AMSET without the carriers' screening of phonons (r²SCAN's bands fitted to HSE06's, with spin-orbit coupling) run on LiN3Zr2 (Cmcm, #63) finished: p-type carrier mobility at 600 K computed with AMSET = 42 cm²/Vs, p-type PF_max (AMSET, 600 K) = 11.3 μW/(cm K²), AMSET-predicted Seebeck coefficient α at n_h = 10¹⁹ cm⁻³ and T = 600 K = 347 uV/K, peak p-type ZT at 600 K with an assumed lattice thermal conductivity = 0.53, AMSET-calculated p-type mobility at 600 K along the axis with the second-highest mobility = 43 cm²/Vs, 1/τ_POP (holes, pure crystal, 600 K) = 80.9 per ps
AMSET without the carriers' screening of phonons (r²SCAN's bands fitted to HSE06's, with spin-orbit coupling) run on MgN2Zr (I41/amd, #141) finished: p-type carrier mobility at 600 K computed with AMSET = 19 cm²/Vs, p-type PF_max (AMSET, 600 K) = 11.8 μW/(cm K²), AMSET-predicted Seebeck coefficient α at n_h = 10¹⁹ cm⁻³ and T = 600 K = 370 uV/K, peak p-type ZT at 600 K with an assumed lattice thermal conductivity = 0.44, AMSET-calculated p-type mobility at 600 K along the axis with the second-highest mobility = 20 cm²/Vs, 1/τ_POP (holes, pure crystal, 600 K) = 128.8 per ps